Simulation summary

| Compound | Space group | System | Method | Surface semilocal ionisation energy [eV] | Surface semilocal electron affinity [eV] |
|---|---|---|---|---|---|
| Sn2GeS6 | P-31m | (0001) surface, against: Si | r2SCAN+rVV10 | 6.93 | 5.41 |
| Li2PdCl6 | P-31m | (0001) surface | r2SCAN+rVV10 | 8.09 | 6.31 |
| Li₂SrSnS₄(001) surface | I-42m | - | r2SCAN+rVV10 | 5.70 | 2.74 |
| ilmenite cadmium metastannate(0001) surface | R-3 | - | r2SCAN+rVV10 | 6.46 | 4.66 |